Computed values

Experiment gives BaY2F8 (C2/m) a Debye temperature of 389 K (calorimetric, from 1.5-25 K data, specific heat). According to r2SCAN, BaY2F8 (space group #123) has a highest phonon frequency of 460 cm-1, a mean phonon frequency of 245 cm-1, a Debye temperature of the mean phonon frequency of 470 K, a widest phonon gap of 0 cm-1, a zero point energy of 45.6 meV/atom and an isochoric specific heat at 298 K of 0.515 J/(g K).